YIrCu4 [F-43m] by r2SCAN meta-GGA -> volume-normalised absorption cross-section of a small spherical particle in water over 400–700 nm 18 μm²/μm³, volume-normalised absorption cross-section of a small spherical particle in water over 700–1350 nm 3.8 μm²/μm³
manganese chromium oxide Mn₃Cr₅O₁₆ [Cm] by r2SCAN+U -> ⟨q_Bader⟩(Mn) 1.99 e, ⟨q_Bader⟩(Cr) 2.05 e, ⟨q_Bader⟩(O) -1.02 e
Cs2ZnNiF6 [R-3m] by r2SCAN+U -> average electron effective mass 16.00 m₀
Cs2RuZnC6N6 [Fm-3m] by DFT (PBEsol) -> theoretical band-gap energy 4.5 eV
KTlTiF6 [P312] by r2SCAN meta-GGA -> Vzz(K) 2.57 ×10²¹ V/m², EFG asymmetry (K) 0.00, magnitude of the K quadrupole coupling constant 3.74 MHz, highest K NQR frequency 1.87 MHz, Vzz(Tl) 1.95 ×10²¹ V/m², EFG asymmetry (Tl) 0.00
B₂GeRu₅W₂ [P4/mbm], Hᵢ by r2SCAN meta-GGA -> interstitial hydrogen binding energy -0.63 eV, V(host + one H atom) − V(host) 2.8 Å^3, net cell magnetic moment change ΔM for one added H atom 0.00 μ_B
Hf-Ir-Cu compound HfIrCu [Cmcm] by r2SCAN meta-GGA -> ⟨q_Bader⟩(Hf) 1.77 e, ⟨q_Bader⟩(Ir) -1.70 e, ⟨q_Bader⟩(Cu) -0.07 e
AsSb₂Se₂ [C2/m], at 600 K by r2SCAN+rVV10 -> κ_lat (a axis) 0.40 W/m·K, LTC along the b-axis 1.7 W/m·K, κL,c 0.54 W/m·K
Sn2VO4F [P-1] by r2SCAN+rVV10 -> mean atomic volume 12 Å3/atom
TiN(001) on KCl(110) (rock salt structure) by r2SCAN+rVV10 with HSE06 band edges -> Schottky barrier Φn 1.58 eV
Be₄SeTe₃ [P4̄m2], Teᵢ, in the growth that favours it most by r2SCAN with HSE06 band edges (remark: further charges may be stable) -> E_form at the VBM (q = +2) 3.28 eV, E_form at the VBM (q = +1) 3.11 eV
FrTe2O6 [R-3m] by r2SCAN shifted to the HSE06 gap -> static index of refraction (electronic only) 2.37, ε_inf 5.62, 589 nm refractive index 3.04, Δn(λ → ∞) 0.372, optical birefringence at 589 nm 0.009, lowest photon energy with direct absorption coefficient α_dir ≥ 1 μm⁻¹ 1.50 eV
Ni-Cu compound Ni₃Cu [C2/m], (0 1 0) surface plane, 6.2 Å film by DFT (PBEsol) -> DOS within ~0.2 eV of EF 1.556 states/eV per atom, spin polarisation in the vicinity of the Fermi level -69.50 %, largest on-site spin moment 0.699 μ_B
CuAu-ordered AlAs₂Ga [P4̄m2] by r2SCAN meta-GGA -> ΔE_hull 4 meV atom⁻¹, cohesive energy of the solid 3.58 eV per atom, mass per unit volume 4.48 g cm⁻³
Al₄Ge₆La₄O₁₃Si₁₂ [Immm] by r2SCAN meta-GGA -> shear modulus 80 GPa, elastic modulus (E) 195 GPa
Ca-Fe-Sn compound Ca₆Fe₂Sn₇ [C2/m] by r2SCAN meta-GGA -> absolute value of the spin moment μS at the Fe site (SOC included) 2.88 μ_B